LuTi2Ga4 (space group I4/mmm) was studied in HSE12+SOC, where its calculated band gap equals 0.00 eV.
Within r2SCAN+rVV10, Cs2NaLuBi2 (space group Ibam) is found to have a calculated band gap of 1.22 eV.
Within rVV10, NaCl-type zinc telluride is found to have a calculated band gap of 0.00 eV. Experimentally, ZnTe (F-43m) has a band gap of 2.26 eV (298 K).
Within TASK, CaF2 (space group Fm-3m) is found to have a calculated band gap of 10.46 eV. Experiment gives CaF2 (Fm-3m) a band gap of 12.0 eV (298 K).
SrCaCu4Ge2 (space group P-6m2) was studied in HSE06 hybrid DFT, where its calculated band gap equals 0.00 eV.
Within DD-RSH-CAM, ferroelectric orthorhombic hafnium dioxide (-3% strain along the [010] axis, no transverse cell relaxation) is found to have a calculated band gap of 7.12 eV. When unstrained HfO2 (phase not stated) is measured, the band gap is 5.68 eV (approximate value).
GaAcO₃ (space group Pm3̄m, #221) was studied in HSE06 hybrid DFT, where its calculated band gap equals 4.94 eV.
Ag₄LiCl₇ (space group Cm, #8) was studied in HSE06 hybrid DFT, where its calculated band gap equals 0.00 eV.